1. RbF(100) (Fm3̄m)/AlInP₂(112) (P4̄m2) [zincblende (110)] stack, lattice match 3: r2SCAN+rVV10 with HSE06 band edges valence band offset Ev(RbF) − Ev(AlInP₂) -3.03 eV, conduction band offset Ec(RbF) − Ec(AlInP₂) 2.52 eV
2. NH₄FeBr₃ (P1, triclinic): r2SCAN+U+rVV10 elastic constant C24 0.0 GPa, elastic constant C25 -0.5 GPa, elastic constant C26 3.0 GPa, elastic constant C34 0.7 GPa, elastic constant C35 0.7 GPa, elastic constant C36 0.1 GPa
3. CoNi₅Pt₆ (Immm, orthorhombic): DFT (r2SCAN) mean atoms-in-molecules (AIM) charge on Co 0.65 e, mean atoms-in-molecules (AIM) charge on Ni 0.42 e, mean atoms-in-molecules (AIM) charge on Pt -0.46 e
4. La₂ScNiRh₂Sn₃ (Amm2, orthorhombic): DFT (r2SCAN) absorptive part of the interband relative permittivity at 0.5 eV 34, absorptive part of the interband relative permittivity at 0.75 eV 20, absorptive part of the interband relative permittivity at 1 eV 26, absorptive part of the interband relative permittivity at 1.25 eV 27, absorptive part of the interband relative permittivity at 1.5 eV 30, absorptive part of the interband relative permittivity at 2 eV 23
5. ScPd2 (C2/m): DFT (r2SCAN) elastic constant C11 195 GPa, elastic constant C12 130 GPa, elastic constant C13 99.8 GPa, elastic constant C22 191 GPa, elastic constant C23 105 GPa, elastic constant C33 224 GPa
6. AuRhS₂ (C2/c, monoclinic): DFT (r2SCAN) mh* (∥ c) 0.20 m₀, m*h,b 2.7 m₀, mh* (⊥ bc plane) 8.2 m₀
7. Au₂HfIn (P4/mmm, tetragonal): DFT (r2SCAN) hafnium electric field gradient (EFG) asymmetry parameter 0.00, Vzz at the In nucleus -3.55 ×10²¹ V/m², indium electric field gradient (EFG) asymmetry parameter 0.00
8. V₂MnFe (P4/mmm, tetragonal): DFT (r2SCAN) bulk resistivity times mean free path along the axis where the product is largest 12.3 ×10⁻¹⁶ Ω m², spin polarization of the current 87 %